Ta₇Fe₃B₈ in P6/mmm, hexagonal by r2SCAN meta-GGA → abs(m_spin) on Fe (SOC) 2.11 μ_B, total spin magnetic moment with spin-orbit coupling 2.04 μB per formula unit